Computed values

Formula	Symmetry	System	Method	Remark	Result	measured
amorphous Ni0.61Al0.25Nb0.09Ta0.05	-	-	r²SCAN	a learned potential made the glass; some cells are partly ordered; this method failed its lab check	total thermal conductivity at 600 K 10.0 W/(m K)	-
Na3PaSe6U2	C2/m	-	r2SCAN+rVV10	-	net spin moment 0.00 Bohr magnetons per atom	-
rock-salt burnt lime	-	(111) plane strained biaxially by +0.8%	r²SCAN	-	unit-cell edge length a 4.813 Å; density ρ 3.341 g/cm3; ⟨dNN⟩ 2.407 Å; min. O–1NN distance 2.407 Å; first-shell O bond distance (max.) 2.407 Å; εzz (z normal to the (111) plane) -0.458 %	unstrained CaO (cubic, Fm-3m): a = 4.81 Å (powder, 298 K, X-ray diffraction); unstrained CaO (lime, cubic, Fm-3m): density = 3.32 g/cm³
CuFeHfSc	P4mm	-	r²SCAN	-	ε2^inter(3 eV) 12; ε2^inter(5 eV) 9.0	-
MgN4Sc2Ta	P2/m	-	HSE	-	DOS within ~0.4 eV of EF 0.130 states/eV per atom	-
BiBr6CaIn	P-31c	-	r2SCAN+rVV10	-	Vzz(Br) 19.9 ×10²¹ V/m²; asymmetry parameter η of the Br EFG tensor 0.61; Br NQCC (absolute value) 149 MHz; max. NQR freq. (Br) 78.8 MHz	-
K2O4RbV	I-42m	-	r2SCAN shifted to the HSE06 gap	-	threshold energy for direct absorption of 1 per micrometer 5.55 eV; calculated optical absorption onset relative to Eg 0.11 eV; threshold energy for direct absorption of 10 per micrometer 5.66 eV; direct absorption coefficient at 589 nm 0.00 per μm; ideal solar cell efficiency η (thickness L = 0.5 μm, direct absorption) 0.0 %	-
MoRuTiV	F-43m	-	SCAN	-	DOS within ~0.2 eV of EF 0.754 states/eV per atom; Fermi-surface average of vF 4.297 10⁵ m/s	-
AlNiS7Sm3	P63	-	r2SCAN and HSE06	-	piezoelectric stress coefficient e33 maximized over crystal orientation 0.98 C m⁻²; piezoelectric coefficient d33 maximized over crystal orientation 15.6 pC/N; maximum shear piezoelectric coefficient d 17.0 pC/N; abs(dh) 4.0 pC/N; maximum longitudinal piezoelectric voltage coefficient 107 mV m/N; max. thickness-mode k² 6.8 %	-
CoGa2In	Cmcm	-	r²SCAN	-	C11 110 GPa; C12 86.6 GPa; C13 92.1 GPa; C22 200 GPa; C23 42.1 GPa; C33 172 GPa	-
Ir2NiSc3Sn3	P-62m	-	r²SCAN	-	N(EF) with SOC 0.20 per eV per atom	-
B19 CdMg	-	-	DFT-LDA	-	formation energy per atom -0.14 eV atom⁻¹	formation enthalpy = -16 kJ/mol for CdMg (B19)
amorphous Si84Sr16 oxynitride with 74% N	-	-	r2SCAN+rVV10	a learned potential made the glass	density ρ 3.181 g/cm3; Young's modulus 151.526 GPa; average cation CN 4.466; average distance between bonded atoms 1.982 Å; formation energy -1.595 eV atom⁻¹	-
SrCa3Cu4	P3m1	-	r2SCAN+rVV10	-	shear modulus 13.3 GPa; Young's modulus 34.7 GPa; Poisson's ratio 0.31; density ρ 3.52 g/cm3; bulk modulus 28.6 GPa; universal anisotropy factor AU 0.76	-
Mg3ScZr3	P63/m	-	r²SCAN	-	450 nm reflectance 59 %; 550 nm reflectance 57 %; 633 nm reflectance 58 %; 650 nm reflectance 57 %	-
titanous fluoride (TiF3)	C2/c	neutral fluorine vacancy defect, Wyckoff position 8f (0.2, 0.05, 0.24), in the F-rich limit	r2SCAN+U	-	defect formation enthalpy ΔHf 6.18 eV	-
SrMoO3 (110)/In (101) interface	-	-	r2SCAN+rVV10	-	separation work 0.98 J/m^2; interfacial work of adhesion (bounded above by 2γ of the metal) 0.98 J/m^2; angle of contact 26 °; interfacial distance 2.24 Å	-
Cr5NaS8	Cm	-	r²SCAN	-	Curie temp. 114 K; magnetic transition temperature (MFA) 195 K; Curie–Weiss θ -47 K; magnon energy bandwidth 56 meV; spin-wave stiffness coefficient 248 meV Å²; exchange constant A 1.2 pJ/m	-
BiOI monolayer supported on Ga (010)	-	-	r2SCAN+rVV10	-	unrelaxed work of adhesion 0.263 J/m^2; interlayer distance 3.49 Å; contact work function 4.89 eV	-
Ba2CrN3	P-1	-	r²SCAN	-	electron polaron coupling constant α 1.90; polaron binding energy E_pol (electron) 74 meV; polaron effective mass m*p (electron) 1.4 m_e; effective LO phonon energy ħω_LO 38 meV	-
Cu2Mg3Rh	P-3m1	-	r²SCAN	-	volume per atom 15.0 Å^3/atom	-
Mg2PN3	Cmc21	-	r²SCAN	-	αV/3 at 300 K 5.0 10⁻⁶/K; average linear thermal expansion coefficient between 300 and 1000 K 6.9 10⁻⁶/K; fully quasi-harmonic thermal expansion coefficient at 300 K 5.1 10⁻⁶/K; thermodynamic Gruneisen parameter (300 K) 0.96; thermal pressure slope αV·KT at 300 K 2.3 MPa/K; zero-point lattice expansion ΔV/V 0.90 % of volume	-
NiSbAs	Pmn21	-	r²SCAN	-	N(EF) with SOC 0.43 per eV per atom	-
Mg3PtY4	P4/mmm	-	r²SCAN	-	net spin moment 0.00 Bohr magnetons per atom	-